Calculated properties

LuOI (Amm2) by r²SCAN+rVV10 → net magnetic moment 0.00 μB/atom
hexagonal CaCu$_{3}$Zn$_{2}$ (P6/mmm) by DFT-r2SCAN → volume 15.6 Å³/atom
tetragonal LaTc$_{2}$Si$_{2}$ (I4/mmm) by DFT-r2SCAN (remark: the magnetic order is undecided) → largest atomic moment 0.38 μB, magnetisation 0.00 T, size of the spin polarisation at Fermi level 0.0 %, lead of parallel spins over the best other order -2 meV per magnetic atom
trigonal CdSiN$_{2}$ (P3m1), on the lattice of ZnSiN2 by DFT-PBEsol → elastic constant C11 225.5 GPa, elastic constant C12 324.6 GPa, elastic constant C13 267.8 GPa, elastic constant C33 619.7 GPa, elastic constant C44 -950.4 GPa
Li3Mn2AsTe2 (P4/nmm) by r²SCAN+rVV10 → density 4.31 g/cm³, energy above competing phases 30 meV/atom, cohesive energy 3.31 eV/atom
cubic ScIn$_{3}$N$_{4}$ (Pm-3m) by PET-OMAD-S (machine-learned potential) → shear modulus (Hill average) 107.9 GPa, Young's modulus (Hill average) 270.5 GPa, highest zone-centre vibration of the computed cell 506.0 cm⁻¹, energy of mixing from ScN and InN in the Fm-3m structure 56.27 meV/atom, Poisson's ratio (Hill average) 0.254, longitudinal speed of sound in a polycrystal 6.585 km/s
monoclinic Na$_{3}$ScBr$_{6}$ (P2$_{1}$/c) by DFT-r2SCAN → electronic permittivity 3.22, lowest optical vibration 29 cm⁻¹, highest vibration at Γ, with the longitudinal shift 285 cm⁻¹, largest principal refractive index 1.80, largest principal Born charge of Sc 3.59 e
hexagonal TaNbC$_{2}$ (P-6m2) by DFT-PBEsol → lowest optical phonon at the zone centre (negative if imaginary) 211.6 cm⁻¹